{"compound": "Zr2Ni2Sn", "space_group": "#136", "system": "(100) facet, 3.5 Å thick", "method": "PBEsol+DMFT", "electronic specific-heat coefficient γ [mJ/(mol K²)]": 16.725}
{"compound": "NiRh2Zn", "space_group": "#119", "method": "r²SCAN", "energy above the hull (EAH) [meV per atom]": 66, "atomisation energy per atom [eV/atom]": 4.40, "N(E_F) [per eV per atom]": 0.87, "band-structure Sommerfeld coefficient γ_band [mJ/(mol K²)]": 8.20, "density [g cm⁻³]": 10.71}
{"compound": "CaCo2Ga3", "space_group": "#63", "method": "r²SCAN", "phonon entropy S_ph(50 K) [J/(mol K)]": 16.2, "phonon entropy S_ph(100 K) [J/(mol K)]": 61.8, "phonon entropy S_ph(200 K) [J/(mol K)]": 141.0, "phonon entropy S_ph(298 K) [J/(mol K)]": 195.6, "phonon entropy S_ph(600 K) [J/(mol K)]": 297.0, "phonon entropy S_ph(1000 K) [J/(mol K)]": 372.6}
{"compound": "ZrCo2Al", "space_group": "#221", "method": "PBEsol+DMFT", "electronic specific-heat coefficient γ [mJ/(mol K²)]": 13.428}
{"compound": "Cu-alloyed NiAl3 (Cu site fraction 4/8 on the Ni sublattice)", "method": "r²SCAN", "volume change vs. the unreacted elements [%]": 0.289, "energy of formation ΔE_f [eV/atom]": -0.256, "formation energy relative to competing phases [eV/atom]": 0.011}
{"compound": "Y4MgAu5", "space_group": "P4/mmm", "method": "r²SCAN", "energy above the hull (EAH) [meV per atom]": 54, "atomisation energy per atom [eV/atom]": 4.38, "N(E_F) [per eV per atom]": 0.51, "band-structure Sommerfeld coefficient γ_band [mJ/(mol K²)]": 12.0, "density [g cm⁻³]": 10.29, "ΔE_f with SOC [eV/atom]": -0.870}
{"compound": "a-Nb0.51Ta0.49O2.5", "method": "r2SCAN+rVV10", "remark": "a learned potential made the glass", "lattice vibrational entropy at room temperature [k_B per atom]": 2.39, "zero-point energy [meV per atom]": 71.8}
{"compound": "Ti3InO", "space_group": "#63", "method": "PBEsol+DMFT", "electronic specific-heat coefficient γ [mJ/(mol K²)]": 9.765}
{"compound": "LiMgPd4Sn2", "space_group": "#166", "method": "r²SCAN", "energy above the hull (EAH) [meV per atom]": 0.0, "atomisation energy per atom [eV/atom]": 3.93, "N(E_F) [per eV per atom]": 0.35, "band-structure Sommerfeld coefficient γ_band [mJ/(mol K²)]": 6.64, "density [g cm⁻³]": 8.89, "ΔE_f with SOC [eV/atom]": -0.648}
{"compound": "PtPdCoNi3", "space_group": "#160", "method": "PBEsol+DMFT", "electronic specific-heat coefficient γ [mJ/(mol K²)]": 135.30}
{"compound": "CsAgH2", "space_group": "I-42d", "method": "r²SCAN", "constant-volume heat capacity at 50 K [J/(mol K)]": 38.0, "constant-volume heat capacity at 100 K [J/(mol K)]": 55.2, "constant-volume heat capacity at 200 K [J/(mol K)]": 70.8, "constant-volume heat capacity at 298 K [J/(mol K)]": 77.6, "constant-volume heat capacity at 600 K [J/(mol K)]": 88.4, "constant-volume heat capacity at 1000 K [J/(mol K)]": 94.4}
{"compound": "ZnCoS2", "space_group": "#115", "method": "harmonic phonons (r2SCAN, with PBEsol+U's Born charges)", "ω_upper/ω_lower of the lowest phonon gap (r2SCAN, 1 if none)": 1.32, "r2SCAN-calculated energy of zero-point motion [meV per atom]": 41.6, "vibrational contribution to the entropy at 298 K using the r²SCAN functional [J/(mol K)]": 112.0, "constant-volume heat capacity at 298 K (r2SCAN, harmonic approximation) [J/(mol K)]": 89.2}
{"compound": "YbSn", "space_group": "#123", "method": "r²SCAN", "energy above the hull (EAH) [meV per atom]": 13, "atomisation energy per atom [eV/atom]": 3.37, "N(E_F) [per eV per atom]": 0.61, "band-structure Sommerfeld coefficient γ_band [mJ/(mol K²)]": 2.90, "density [g cm⁻³]": 9.18, "ΔE_f with SOC [eV/atom]": -0.722}
{"compound": "Fe", "space_group": "Cmcm", "measured": "Fe (Im-3m): cohesive energy = 4.31 eV per atom (sublimation energy); Fe (phase not stated): Sommerfeld coefficient = 5 mJ/(mol K²) (1 to 20 K); Fe (α bcc, Im-3m): density = 7.9 g/cm³", "method": "r²SCAN", "energy above the hull (EAH) [meV per atom]": 115, "atomisation energy per atom [eV/atom]": 4.55, "N(E_F) [per eV per atom]": 0.75, "band-structure Sommerfeld coefficient γ_band [mJ/(mol K²)]": 1.78, "density [g cm⁻³]": 7.63}
{"compound": "Ca6TeSe5", "space_group": "#12", "method": "r2SCAN+rVV10", "constant-volume heat capacity at 50 K [J/(mol K)]": 95, "constant-volume heat capacity at 100 K [J/(mol K)]": 205, "constant-volume heat capacity at 200 K [J/(mol K)]": 270, "constant-volume heat capacity at 298 K [J/(mol K)]": 286, "constant-volume heat capacity at 600 K [J/(mol K)]": 296, "constant-volume heat capacity at 1000 K [J/(mol K)]": 298}
{"compound": "RbCuScS3", "space_group": "#63", "method": "r²SCAN", "energy above the hull (EAH) [meV per atom]": 29, "atomisation energy per atom [eV/atom]": 4.33, "N(E_F) [per eV per atom]": 0.50, "band-structure Sommerfeld coefficient γ_band [mJ/(mol K²)]": 7.08, "density [g cm⁻³]": 3.50}
{"compound": "ScNbRh2", "space_group": "P4/mmm", "method": "r²SCAN", "energy above the hull (EAH) [meV per atom]": 82, "atomisation energy per atom [eV/atom]": 6.02, "N(E_F) [per eV per atom]": 0.76, "band-structure Sommerfeld coefficient γ_band [mJ/(mol K²)]": 7.16, "density [g cm⁻³]": 8.88}
{"compound": "La21Fe8Si7C12", "space_group": "#225", "method": "r²SCAN", "energy above the hull (EAH) [meV per atom]": 7, "atomisation energy per atom [eV/atom]": 5.49, "N(E_F) [per eV per atom]": 0.36, "band-structure Sommerfeld coefficient γ_band [mJ/(mol K²)]": 41.3, "density [g cm⁻³]": 5.84}
{"compound": "Sc3N2S", "space_group": "#194", "method": "r²SCAN", "energy above the hull (EAH) [meV per atom]": 21, "atomisation energy per atom [eV/atom]": 6.24, "N(E_F) [per eV per atom]": 0.21, "band-structure Sommerfeld coefficient γ_band [mJ/(mol K²)]": 3.00, "density [g cm⁻³]": 4.05}
{"compound": "MgInSn4", "space_group": "#12", "method": "r²SCAN", "energy above the hull (EAH) [meV per atom]": 134, "atomisation energy per atom [eV/atom]": 2.79, "N(E_F) [per eV per atom]": 0.46, "band-structure Sommerfeld coefficient γ_band [mJ/(mol K²)]": 6.54, "density [g cm⁻³]": 6.41, "ΔE_f with SOC [eV/atom]": 0.069}
{"compound": "SrPdIn2", "space_group": "#63", "method": "r²SCAN", "phonon entropy S_ph(50 K) [J/(mol K)]": 29.2, "phonon entropy S_ph(100 K) [J/(mol K)]": 76.8, "phonon entropy S_ph(200 K) [J/(mol K)]": 139.2, "phonon entropy S_ph(298 K) [J/(mol K)]": 178.0, "phonon entropy S_ph(600 K) [J/(mol K)]": 246.8, "phonon entropy S_ph(1000 K) [J/(mol K)]": 297.6}
{"compound": "Co7Al", "space_group": "#225", "method": "PBEsol+DMFT", "electronic specific-heat coefficient γ [mJ/(mol K²)]": 90.16}
{"compound": "CuAuGa4", "space_group": "#123", "method": "r²SCAN", "constant-volume heat capacity at 50 K [J/(mol K)]": 57.0, "constant-volume heat capacity at 100 K [J/(mol K)]": 109.2, "constant-volume heat capacity at 200 K [J/(mol K)]": 137.4, "constant-volume heat capacity at 298 K [J/(mol K)]": 144.0, "constant-volume heat capacity at 600 K [J/(mol K)]": 148.2, "constant-volume heat capacity at 1000 K [J/(mol K)]": 149.4}
{"compound": "NaPdZn", "space_group": "#10", "method": "PET-MAD, harmonic, at constant volume, on a structure that the potential relaxed and DFT didn't", "MLIP harmonic C_V(298 K) [J/(mol K)]": 72.3}
{"compound": "Pd2OF3", "space_group": "#6", "method": "r²SCAN", "energy above the hull (EAH) [meV per atom]": 72, "atomisation energy per atom [eV/atom]": 3.39, "N(E_F) [per eV per atom]": 0.10, "band-structure Sommerfeld coefficient γ_band [mJ/(mol K²)]": 1.44, "density [g cm⁻³]": 6.14}
{"compound": "BaSn4", "space_group": "#139", "method": "r²SCAN", "energy above the hull (EAH) [meV per atom]": 91, "atomisation energy per atom [eV/atom]": 3.34, "N(E_F) [per eV per atom]": 0.43, "band-structure Sommerfeld coefficient γ_band [mJ/(mol K²)]": 5.05, "density [g cm⁻³]": 6.24, "ΔE_f with SOC [eV/atom]": -0.327}
{"compound": "delta′-dititanium nitride (Ti2N)", "system": "-3% (100) biaxial strain", "method": "PBEsol+DMFT", "electronic specific-heat coefficient γ [mJ/(mol K²)]": 4.113}
{"compound": "TiCu2Ga", "space_group": "#225", "method": "PBEsol+DMFT", "electronic specific-heat coefficient γ [mJ/(mol K²)]": 4.560}
{"compound": "Zr2Mn", "space_group": "#139", "method": "PBEsol+DMFT", "electronic specific-heat coefficient γ [mJ/(mol K²)]": 20.256}
{"compound": "Ta2CrRu", "space_group": "#225", "method": "PBEsol+DMFT", "electronic specific-heat coefficient γ [mJ/(mol K²)]": 3.420}
{"compound": "AuPd", "space_group": "#187", "method": "PET-OMAD-S (machine-learned potential)", "lowest Γ-point phonon frequency excluding acoustic modes (imaginary reported as negative) [cm^-1]": 74.87, "linear CTE α_avg (300 K) [10⁻⁶/K]": 9.113, "CTE perpendicular to c at room temperature [10⁻⁶/K]": 12.77, "linear thermal expansivity along c at room temperature [10⁻⁶/K]": 1.790, "Grüneisen γ(300 K)": 2.017, "isobaric heat capacity at room temperature [J/(mol K)]": 49.14}
{"compound": "DyThNi4", "space_group": "#47", "method": "r2SCAN, harmonic", "ω_upper/ω_lower of the lowest phonon gap (r2SCAN, 1 if none)": 1, "r2SCAN-calculated energy of zero-point motion [meV per atom]": 23.9, "vibrational contribution to the entropy at 298 K using the r²SCAN functional [J/(mol K)]": 244.2}